DFT results

PBEsol+DMFT gives Ta4Mo (space group R-3m) a Sommerfeld constant of 14.420 mJ/(mol K²).